DFT results

## Cr5Co (space group No. 65)
MACE-MPA-0 (machine-learned potential) results
remark: not the ground state
bulk modulus: 173 GPa

## YPtIn6 (space group P4/mmm)
r²SCAN results
bulk modulus: 69 GPa

## CuIrS2 (space group P21/m)
PBEsol results
bulk modulus: 124 GPa

## L12 ZrPt3
r²SCAN results
bulk modulus: 242 GPa

## Sr2ZnIn2 (space group No. 12)
r²SCAN results
bulk modulus: 35 GPa

## Pd4Pt4Zn (space group No. 139)
r²SCAN results
bulk modulus: 216 GPa

## Ti5Ge3 (space group No. 193)
r²SCAN results
bulk modulus: 139 GPa

## RuSb2O6 (space group No. 136)
r²SCAN results
bulk modulus: 190 GPa

## Fe2Zn2C (space group P-3m1)
r²SCAN results
bulk modulus: 155 GPa

## Ga2GeO5 (space group Cmcm)
r²SCAN results
bulk modulus: 208 GPa

## SrCu2Ge2 (space group No. 139)
r²SCAN results
bulk modulus: 80 GPa

## La2HfZrTa2O12 (space group Pc)
r²SCAN results
bulk modulus: 170 GPa

## TbScS3 (space group No. 62)
r²SCAN+rVV10 results
bulk modulus: 84 GPa

## Hf2TiSe6 (space group No. 12)
r²SCAN+rVV10 results
bulk modulus: 34 GPa

## Hg3FeO2F6 (space group R-3m)
r²SCAN+U+rVV10 results
bulk modulus: 82 GPa

## double perovskite Ba2LuNbO6
r²SCAN results
bulk modulus: 154 GPa

## CuScOTe (space group P4/nmm)
r²SCAN results
bulk modulus: 89 GPa

## ScPtAuAl (space group No. 216)
r²SCAN results
bulk modulus: 149 GPa

## Li4CuAl4Si3 (space group P-43m)
r²SCAN results
bulk modulus: 63 GPa

## Ba2Si3O8 (space group No. 14)
r²SCAN results
bulk modulus: 64 GPa

## Nd3Co3Ga (space group Cmcm)
r²SCAN results
bulk modulus: 70 GPa

## Mn2Sb3O5I3 (space group P-1)
r²SCAN+U+rVV10 results
bulk modulus: 21 GPa

## La2MgCu4Si3 (space group P-4m2)
r²SCAN results
bulk modulus: 97 GPa

## PbLa3VO8 (space group No. 63)
r²SCAN results
bulk modulus: 97 GPa